formula, space group, functional, remark, result
LaPd2In3, P6/mmm, DFT (r2SCAN), -, ΔE_hull 35 meV atom⁻¹; cohesion energy 3.92 eV/atom; DOS at the Fermi level 0.45 per eV per atom; band-structure Sommerfeld coefficient γ_band 6.30 mJ/(mol K²); volumetric mass density 8.70 g/cm³
Zn6CuV, Amm2, DFT (r2SCAN), -, ΔE_hull 68 meV atom⁻¹; cohesion energy 2.20 eV/atom; DOS at the Fermi level 0.27 per eV per atom; band-structure Sommerfeld coefficient γ_band 5.12 mJ/(mol K²); volumetric mass density 7.63 g/cm³
AlPd4La2Si3, P-4m2, DFT (r2SCAN), -, ΔE_hull 22 meV atom⁻¹; cohesion energy 5.13 eV/atom; DOS at the Fermi level 0.55 per eV per atom; band-structure Sommerfeld coefficient γ_band 13.0 mJ/(mol K²); volumetric mass density 7.27 g/cm³
In3IrSr3Ge2, P-62m, DFT (r2SCAN), -, ΔE_hull 94 meV atom⁻¹; cohesion energy 3.63 eV/atom; DOS at the Fermi level 0.70 per eV per atom; band-structure Sommerfeld coefficient γ_band 14.85 mJ/(mol K²); volumetric mass density 6.95 g/cm³; formation enthalpy with spin-orbit coupling -0.575 eV/atom
ZrPdAl2, Cmcm, DFT (r2SCAN), -, ΔE_hull 35 meV atom⁻¹; cohesion energy 5.01 eV/atom; DOS at the Fermi level 0.36 per eV per atom; band-structure Sommerfeld coefficient γ_band 3.36 mJ/(mol K²); volumetric mass density 6.13 g/cm³
SnAl3Y2, Pmm2, DFT (r2SCAN), -, ΔE_hull 79 meV atom⁻¹; cohesion energy 4.23 eV/atom; DOS at the Fermi level 0.39 per eV per atom; band-structure Sommerfeld coefficient γ_band 5.52 mJ/(mol K²); volumetric mass density 4.55 g/cm³; formation enthalpy with spin-orbit coupling -0.518 eV/atom
Pt8NiY3, Cm, DFT (r2SCAN), -, ΔE_hull 86 meV atom⁻¹; cohesion energy 6.13 eV/atom; DOS at the Fermi level 0.59 per eV per atom; band-structure Sommerfeld coefficient γ_band 16.6 mJ/(mol K²); volumetric mass density 14.41 g/cm³; formation enthalpy with spin-orbit coupling -0.903 eV/atom
Al10Mn2U, Cmcm, DFT (r2SCAN), -, ΔE_hull 0.0 meV atom⁻¹; cohesion energy 3.92 eV/atom; DOS at the Fermi level 0.48 per eV per atom; band-structure Sommerfeld coefficient γ_band 14.8 mJ/(mol K²); volumetric mass density 4.91 g/cm³; formation enthalpy with spin-orbit coupling -0.243 eV/atom
Ni5Mn2Ge, Pbam, DFT (r2SCAN), -, ΔE_hull 0.0 meV atom⁻¹; cohesion energy 4.47 eV/atom; DOS at the Fermi level 0.37 per eV per atom; band-structure Sommerfeld coefficient γ_band 6.96 mJ/(mol K²); volumetric mass density 8.50 g/cm³
PbPdSm, P-62m, DFT (r2SCAN), 4f levels left out, ΔE_hull 0.0 meV atom⁻¹; DOS at the Fermi level 0.39 per eV per atom; band-structure Sommerfeld coefficient γ_band 2.73 mJ/(mol K²); volumetric mass density 10.97 g/cm³; formation enthalpy with spin-orbit coupling -0.827 eV/atom
Tl5CrSe4, C2/m, r2SCAN+rVV10, -, ΔE_hull 57 meV atom⁻¹; cohesion energy 3.12 eV/atom; DOS at the Fermi level 0.02 per eV per atom; band-structure Sommerfeld coefficient γ_band 0.5 mJ/(mol K²); volumetric mass density 8.33 g/cm³; formation enthalpy with spin-orbit coupling -0.437 eV/atom
AlIn2Y, P4/mmm, DFT (r2SCAN), -, ΔE_hull 55 meV atom⁻¹; cohesion energy 3.58 eV/atom; DOS at the Fermi level 0.45 per eV per atom; band-structure Sommerfeld coefficient γ_band 4.24 mJ/(mol K²); volumetric mass density 6.32 g/cm³